First-principles data

Calculations on Rb3TaO4 in Pnma with r2SCAN meta-GGA yield an energy above the convex hull of 0.0 meV atom⁻¹, an atomization energy per atom of 5.11 eV per atom, a calculated density of 4.78 g/cm3 and a SOC-corrected formation energy of -2.416 eV per atom.

With PET-OMAD-S (machine-learned potential), we obtain for monoclinic CuAgSr₂S₄ in C2/m an atomic volume of 23.3 Å^3/atom.

With r2SCAN meta-GGA, we obtain for rhombohedral In₂Rh₃Zr₂ in R3̄m a bare conduction-electron plasma energy Ep of 3.45 eV, a minimum unscreened plasma energy over polarizations of 3.16 eV, a position of the lowest plasmon resonance of 12.33 eV, an opaque-surface solar absorptance α_sol of 49 %, a luminous transmittance of a 10 nm thick film of 28 % and a hyperbolic spectral bandwidth Δ(ħω) of 0.00 eV.

Calculations on Ba2Cu2BiSbF2 in P4mm with HSE06 hybrid DFT (remark: doubtful: it includes the strain energy of another functional's geometry) yield an E_f of -1.77 eV per atom.

With r2SCAN+rVV10, we obtain for trigonal La₇C₅₄ in P3̄1m a net spin moment of 0.00 μB/atom.

Calculations on Al replacing Be in tetragonal Sn₂BeMgP₄ in I4̄ (at the defect's most favorable μ limit) with r2SCAN with HSE06 band edges (remark: further charges may be stable) yield a formation energy at the VBM for charge state +1 of -0.91 eV.

Calculations on orthorhombic VSrCsF₆ in Imma with r2SCAN+U shifted to the HSE06 gap yield an a-axis refractive index at 589 nm of 1.46, a refractive index along the b axis at 589 nm of 1.50 and a nc(589 nm) of 1.50.

With HSE06 hybrid DFT, we obtain for Se replacing S in orthorhombic Th₂S₅ in Pbcn (8d: 0.1, 0.4, 0.15) a (2+/0) charge transition level above the VBM of 0.20 eV and a (2+/0) charge transition level below the CBM of 2.54 eV.

With r2SCAN meta-GGA, we obtain for monoclinic Zn₂PdZr₂ in C2/m a R(450 nm) of 50 %, a R(550 nm) of 55 %, a R(633 nm) of 58 % and a R(650 nm) of 59 %.

Calculations on tetragonal Sn₂YLa in P4/mmm with LDA (VWN) (remark: doubtful) yield an average Fermi velocity of 2.897 10⁵ m/s.

With r2SCAN meta-GGA, we obtain for monoclinic Sr₂BaF₇ in C2/m a C11 of 96.7 GPa, a C12 of 43.8 GPa, a C13 of 45.4 GPa, a C22 of 92.1 GPa, a C23 of 38.9 GPa and a C33 of 91.9 GPa.

With r2SCAN meta-GGA, we obtain for triclinic CeNaP₂S₆ in P1̄ an energy above the convex hull of 0.0 meV atom⁻¹, an atomization energy per atom of 4.06 eV per atom and a calculated density of 2.89 g/cm3.

Calculations on Hg(NH2)Cl in Pmma with r2SCAN+rVV10 yield a vibrational free energy F_vib at T = 50 K of 158 meV atom⁻¹, a vibrational free energy F_vib at T = 100 K of 154 meV atom⁻¹, a vibrational free energy F_vib at T = 200 K of 139 meV atom⁻¹, a vibrational free energy F_vib at T = 298 K of 118 meV atom⁻¹, a vibrational free energy F_vib at T = 600 K of 26 meV atom⁻¹ and a vibrational free energy F_vib at T = 1000 K of -141 meV atom⁻¹.

With r2SCAN+rVV10, we obtain for monoclinic Pu₂MgK₂Se₆ in C2/m an energy above the convex hull of 60 meV atom⁻¹, an atomization energy per atom of 4.03 eV per atom, a calculated density of 5.31 g/cm3 and a SOC-corrected formation energy of -1.569 eV per atom.

With r2SCAN+rVV10, we obtain for monoclinic VMnTe₃ in P2₁/m an atomic volume of 25.3 Å^3/atom.

Calculations on hexagonal Pd₃Zn₂Sr in P6/mmm with HSE06 hybrid DFT (remark: doubtful: the cell and its end members may not have kept one structure) yield a ΔE_mix vs. P6/mmm SrZn₅ and P6/mmm SrPd₅ of -416.4 meV atom⁻¹.

With r2SCAN meta-GGA, we obtain for Ca(BH4)2 in P42/m an average self-force constant of Ca of 75 N/m, an average self-force constant of B of 510 N/m and an average self-force constant of H of 144 N/m.

With r2SCAN meta-GGA, we obtain for tetragonal CeSrK₂F₈ in I4̄m2 an EFG tensor eigenvalue Vzz for F of 4.16 ×10²¹ V/m² and a F-site field-gradient asymmetry parameter of 0.07.

Calculations on tetragonal scandium nickel borocarbide in I4/mmm with r2SCAN meta-GGA yield a G-modulus of 78.6 GPa, a Young modulus of 210 GPa, a Poisson's coefficient ν of 0.33, a calculated density of 5.43 g/cm3, a K of 210 GPa and an AU of 1.3.

Calculations on BaYSe2F in P4/mmm (-3% biaxial strain in the (001) plane) with HSE06 hybrid DFT yield a computed minimum direct band gap of 2.688 eV.

With r2SCAN+rVV10, we obtain for hexagonal La(0001) on top of orthorhombic Bi₂O₂S(110) (remark: this method failed a lab check: work of separation) an ideal work of separation of 2.76 J m⁻².

Calculations on orthorhombic In₂IrSr in Cmcm with OFR2 yield a computed energy band gap of 0.00 eV.

With r2SCAN+rVV10, we obtain for triclinic C₂₄H₃₂I₆N₄Pb in P1̄ an E_f of -0.16 eV per atom.

With r2SCAN+rVV10, we obtain for amorphous Hf84Mg16 oxynitride with 49% N (remark: a learned potential made the glass; this method failed its lab check; its conductivities tend to be low) an AF thermal conductivity at room temperature of 0.785 W/mK and an α(300 K) of 0.317 mm²/s.